Simulation summary

InGeTe2 in R-3m, (10-11) surface, ending in In over Te by r2SCAN+rVV10 => workfunction 4.23 eV